Calculated properties

Formula, Symmetry, Functional, "m*h,b [m_e]", Hole effective mass along the a axis [m_e], Effective mass of holes in the c direction [m_e]
Na₄Ba₃As₄, Immm, r2SCAN+rVV10, 0.27, 0.71, 3.2